Q: What does r²SCAN+rVV10 give for tetragonal ZnTl<sub>2</sub>GeSe<sub>4</sub> (space group #121)?
A: The principal component of the electric field gradient at the thallium site is -4.10 ×10²¹ V/m², the EFG asymmetry (Tl) is 0.23, the principal component of the electric field gradient at the zinc site is -1.83 ×10²¹ V/m², the EFG asymmetry (Zn) is 0.00, the magnitude of the Zn quadrupole coupling constant is 5.41 MHz and the highest NQR transition frequency for Zn is 1.62 MHz.

Task: estimate the r²SCAN+rVV10 result for Zr3TaS8 (space group R-3m).
Answer: principal component of the electric field gradient at the zirconium site -2.70 ×10²¹ V/m², EFG asymmetry (Zr) 0.61, magnitude of the Zr quadrupole coupling constant 11.5 MHz, highest NQR transition frequency for Zr 3.24 MHz, principal component of the electric field gradient at the tantalum site -9.73 ×10²¹ V/m² and EFG asymmetry (Ta) 0.00

Q: What does r²SCAN+rVV10 give for trigonal C<sub>9</sub>H<sub>16</sub>O (space group #144)?
A: The principal component of the electric field gradient at the oxygen site is -16.0 ×10²¹ V/m², the EFG asymmetry (O) is 0.90, the magnitude of the O quadrupole coupling constant is 9.91 MHz and the highest NQR transition frequency for O is 2.67 MHz.

Q: What does r2SCAN meta-GGA give for NbRhSi (space group Pnma)?
A: The principal component of the electric field gradient at the silicon site is -0.76 ×10²¹ V/m² and the EFG asymmetry (Si) is 0.65.

Q: What does r2SCAN meta-GGA give for triclinic AlLaLi<sub>2</sub>H<sub>8</sub> (space group #2)?
A: The principal component of the electric field gradient at the lithium site is -0.146 ×10²¹ V/m², the EFG asymmetry (Li) is 0.75, the magnitude of the Li quadrupole coupling constant is 0.141 MHz, the highest NQR transition frequency for Li is 0.077 MHz, the principal component of the electric field gradient at the lanthanum site is -8.89 ×10²¹ V/m² and the EFG asymmetry (La) is 0.96.

Task: estimate the r²SCAN+rVV10 result for monoclinic SnAuYTe<sub>3</sub> (space group #11).
Answer: principal component of the electric field gradient at the yttrium site -1.24 ×10²¹ V/m², EFG asymmetry (Y) 0.82, principal component of the electric field gradient at the tin site -6.68 ×10²¹ V/m² and EFG asymmetry (Sn) 0.68

Q: What does r²SCAN+rVV10 give for monoclinic AgLaTe<sub>2</sub> (space group #14)?
A: The principal component of the electric field gradient at the silver site is 3.35 ×10²¹ V/m², the EFG asymmetry (Ag) is 0.21, the principal component of the electric field gradient at the lanthanum site is 2.98 ×10²¹ V/m², the EFG asymmetry (La) is 0.50, the magnitude of the La quadrupole coupling constant is 14.9 MHz and the highest NQR transition frequency for La is 3.10 MHz.

Task: estimate the r2SCAN meta-GGA result for rhombohedral AuMnSe<sub>2</sub> (space group #166).
Answer: principal component of the electric field gradient at the manganese site 0.34 ×10²¹ V/m², EFG asymmetry (Mn) 0.00, magnitude of the Mn quadrupole coupling constant 2.68 MHz, highest NQR transition frequency for Mn 0.804 MHz, principal component of the electric field gradient at the selenium site 5.16 ×10²¹ V/m² and EFG asymmetry (Se) 0.00

Q: What does r²SCAN+U give for monoclinic VTiInF<sub>6</sub> (space group #15)?
A: The principal component of the electric field gradient at the indium site is -2.23 ×10²¹ V/m², the EFG asymmetry (In) is 0.44, the magnitude of the In quadrupole coupling constant is 41.6 MHz, the highest NQR transition frequency for In is 6.83 MHz, the principal component of the electric field gradient at the titanium site is 8.05 ×10²¹ V/m² and the EFG asymmetry (Ti) is 0.28.

Q: What does r²SCAN+rVV10 give for Na2MnHf2Se6 (space group C2/m)?
A: The principal component of the electric field gradient at the sodium site is -0.21 ×10²¹ V/m², the EFG asymmetry (Na) is 0.32, the magnitude of the Na quadrupole coupling constant is 0.533 MHz, the highest NQR transition frequency for Na is 0.271 MHz, the principal component of the electric field gradient at the manganese site is -0.76 ×10²¹ V/m² and the EFG asymmetry (Mn) is 0.23.

Q: What does r2SCAN meta-GGA give for Rh4Si3As (space group Pm)?
A: The principal component of the electric field gradient at the arsenic site is -9.74 ×10²¹ V/m², the EFG asymmetry (As) is 0.12, the magnitude of the As quadrupole coupling constant is 73.2 MHz and the highest NQR transition frequency for As is 36.7 MHz.

Task: estimate the r2SCAN meta-GGA result for Ba2SrAu (space group Cmcm).
Answer: principal component of the electric field gradient at the strontium site 3.80 ×10²¹ V/m², magnitude of the Sr quadrupole coupling constant 28.0 MHz and highest NQR transition frequency for Sr 4.61 MHz

Task: estimate the r2SCAN meta-GGA result for trigonal Ta<sub>10</sub>Ge<sub>6</sub>B (space group #162).
Answer: principal component of the electric field gradient at the germanium site 8.88 ×10²¹ V/m², EFG asymmetry (Ge) 0.86, magnitude of the Ge quadrupole coupling constant 42.1 MHz, highest NQR transition frequency for Ge 6.58 MHz, principal component of the electric field gradient at the boron site -0.24 ×10²¹ V/m² and EFG asymmetry (B) 0.00

Task: estimate the r²SCAN+rVV10 result for hexagonal KRbTe<sub>2</sub> (space group #189).
Answer: principal component of the electric field gradient at the rubidium site 0.32 ×10²¹ V/m², EFG asymmetry (Rb) 0.71, magnitude of the Rb quadrupole coupling constant 1.02 MHz, highest NQR transition frequency for Rb 0.551 MHz, principal component of the electric field gradient at the potassium site -0.028 ×10²¹ V/m² and EFG asymmetry (K) 0.79

Q: What does r²SCAN+rVV10 give for triclinic VYSe<sub>2</sub>S<sub>2</sub> (space group #2)?
A: The principal component of the electric field gradient at the yttrium site is 3.08 ×10²¹ V/m², the EFG asymmetry (Y) is 1, the principal component of the electric field gradient at the vanadium site is -2.82 ×10²¹ V/m², the EFG asymmetry (V) is 0.41, the magnitude of the V quadrupole coupling constant is 3.54 MHz and the highest NQR transition frequency for V is 0.746 MHz.

Q: What does r2SCAN meta-GGA give for trigonal CuAcAsH (space group #156)?
A: The principal component of the electric field gradient at the actinium site is 10.2 ×10²¹ V/m², the EFG asymmetry (Ac) is 0.00, the principal component of the electric field gradient at the copper site is -0.89 ×10²¹ V/m², the EFG asymmetry (Cu) is 0.00, the magnitude of the Cu quadrupole coupling constant is 4.73 MHz and the highest NQR transition frequency for Cu is 2.36 MHz.

Q: What does r2SCAN meta-GGA give for hexagonal SrRbBO<sub>3</sub> (space group #194)?
A: The principal component of the electric field gradient at the rubidium site is 13.3 ×10²¹ V/m², the EFG asymmetry (Rb) is 0.00, the magnitude of the Rb quadrupole coupling constant is 43.0 MHz, the highest NQR transition frequency for Rb is 21.5 MHz, the principal component of the electric field gradient at the strontium site is -2.46 ×10²¹ V/m² and the EFG asymmetry (Sr) is 0.00.

Q: What does r²SCAN+rVV10 give for cubic Y<sub>3</sub>LaSe<sub>4</sub> (space group #221)?
A: The principal component of the electric field gradient at the lanthanum site is 0.00 ×10²¹ V/m², the principal component of the electric field gradient at the yttrium site is 0.56 ×10²¹ V/m² and the EFG asymmetry (Y) is 0.00.

Q: What does r2SCAN meta-GGA give for rhombohedral BiPt<sub>8</sub>La<sub>3</sub> (space group #160)?
A: The principal component of the electric field gradient at the bismuth site is 23.1 ×10²¹ V/m², the EFG asymmetry (Bi) is 0.00, the magnitude of the Bi quadrupole coupling constant is 236 MHz and the highest NQR transition frequency for Bi is 39.3 MHz.

Task: estimate the r²SCAN+U result for Ba2CeUO6 (space group C2/m).
Answer: principal component of the electric field gradient at the barium site -8.76 ×10²¹ V/m², EFG asymmetry (Ba) 0.65, magnitude of the Ba quadrupole coupling constant 50.0 MHz and highest NQR transition frequency for Ba 26.7 MHz

Task: estimate the r2SCAN meta-GGA result for cubic Fe<sub>6</sub>Sc<sub>12</sub>Sb (space group #204).
Answer: principal component of the electric field gradient at the antimony site 0.00 ×10²¹ V/m²

Task: estimate the r2SCAN meta-GGA result for tetragonal NiFeScGe<sub>2</sub> (space group #119).
Answer: principal component of the electric field gradient at the nickel site 0.90 ×10²¹ V/m², EFG asymmetry (Ni) 0.32, magnitude of the Ni quadrupole coupling constant 3.53 MHz, highest NQR transition frequency for Ni 1.79 MHz, principal component of the electric field gradient at the germanium site 4.33 ×10²¹ V/m² and EFG asymmetry (Ge) 0.90

Q: What does r2SCAN meta-GGA give for Rb2CdNpO6 (space group Fm-3m)?
A: The principal component of the electric field gradient at the rubidium site is 0.00 ×10²¹ V/m², the principal component of the electric field gradient at the cadmium site is 0.00 ×10²¹ V/m², the principal component of the electric field gradient at the neptunium site is 0.00 ×10²¹ V/m², the principal component of the electric field gradient at the oxygen site is 7.03 ×10²¹ V/m², the EFG asymmetry (O) is 0.00 and the magnitude of the O quadrupole coupling constant is 4.35 MHz.

Q: What does r2SCAN meta-GGA give for rhombohedral PtCa<sub>3</sub>LiO<sub>6</sub> (space group #167)?
A: The principal component of the electric field gradient at the lithium site is -0.01 ×10²¹ V/m², the principal component of the electric field gradient at the calcium site is -1.47 ×10²¹ V/m², the EFG asymmetry (Ca) is 0.32, the magnitude of the Ca quadrupole coupling constant is 1.45 MHz, the highest NQR transition frequency for Ca is 0.308 MHz and the principal component of the electric field gradient at the oxygen site is 10.3 ×10²¹ V/m².